DFT results

Within r²SCAN+U, strontium copper oxide (SrCu3O4) (No. 65) is found to have a spin-spiral energy gain over the lowest collinear state of 0.2 meV per magnetic atom.
BaCo3P4O14 (No. 14) was studied in r²SCAN+U, where its spin-spiral energy gain over the lowest collinear state equals 0.0 meV per magnetic atom, its deviation from collinearity of the nearest mutually rotated spins in the spin spiral equals 0.00 degrees and its spin-spiral rotation angle per unit length equals 0 ° per nm.